Computed values

r2SCAN predicts that RbAg3S2 (C2/m) has a modulus of elasticity in shear of 13.3 GPa, an elastic modulus of 35.5 GPa, a Poisson's coefficient ν of 0.34, a D_calc of 5.64 g/cc, a hydrostatic bulk modulus of 35.4 GPa and a universal elastic anisotropy (AU) of 1.5. r2SCAN gives LiLa3HfTiO9 (P1) a modulus of elasticity in shear of 70 GPa and an elastic modulus of 175 GPa. r2SCAN gives beta-lead(II) orthovanadate a modulus of elasticity in shear of 23.0 GPa, an elastic modulus of 59.6 GPa, a Poisson's coefficient ν of 0.30, a D_calc of 7.01 g/cc, a hydrostatic bulk modulus of 47.0 GPa and a universal elastic anisotropy (AU) of 1.2. r2SCAN+U gives Ca2CoWO6 (C2/m) a modulus of elasticity in shear of 64.9 GPa, an elastic modulus of 171 GPa, a Poisson's coefficient ν of 0.32, a D_calc of 5.92 g/cc, a hydrostatic bulk modulus of 152 GPa and a universal elastic anisotropy (AU) of 0.22. r2SCAN predicts that SrHfP2 (R-3m) has a modulus of elasticity in shear of 58 GPa and an elastic modulus of 140 GPa. r2SCAN predicts that RhCuZnIn (F-43m) has a modulus of elasticity in shear of 24.0 GPa, an elastic modulus of 68.2 GPa, a Poisson's coefficient ν of 0.42, a D_calc of 9.74 g/cc, a hydrostatic bulk modulus of 148 GPa and a universal elastic anisotropy (AU) of 19. r2SCAN predicts that BaNb2V2O11 (R-3m) has a modulus of elasticity in shear of 41.9 GPa, an elastic modulus of 109 GPa, a Poisson's coefficient ν of 0.30, a D_calc of 3.96 g/cc, a hydrostatic bulk modulus of 89.5 GPa and a universal elastic anisotropy (AU) of 0.50. r2SCAN predicts that ThMoB4 (Cmmm) has a modulus of elasticity in shear of 193 GPa, an elastic modulus of 451 GPa, a Poisson's coefficient ν of 0.17, a D_calc of 9.02 g/cc, a hydrostatic bulk modulus of 226 GPa and a universal elastic anisotropy (AU) of 0.11. Measurements on ThMoB4 (Cmmm) find a density of 9.05 g/cm³ (X-ray density, X-ray diffraction). r2SCAN predicts that HoPdGa2 (Cmcm) has a modulus of elasticity in shear of 56.1 GPa, an elastic modulus of 144 GPa, a Poisson's coefficient ν of 0.28, a D_calc of 9.45 g/cc, a hydrostatic bulk modulus of 110 GPa and a universal elastic anisotropy (AU) of 0.48. r2SCAN predicts that CdBe3S4 (R3m) has a modulus of elasticity in shear of 44 GPa and an elastic modulus of 113 GPa. r2SCAN predicts that hexagonal gadolinium indate has a modulus of elasticity in shear of 62 GPa and an elastic modulus of 163 GPa. r2SCAN+rVV10 gives SrLa4Sb5 (Immm) a modulus of elasticity in shear of 23.3 GPa, an elastic modulus of 60.7 GPa, a Poisson's coefficient ν of 0.30, a D_calc of 5.89 g/cc, a hydrostatic bulk modulus of 51.6 GPa and a universal elastic anisotropy (AU) of 2.7.